First-principles data

[DFT-r2SCAN] Cd2SnPbP3Sb (P1): volume of the unit cell = 227.3 Å³, number of formula units Z = 1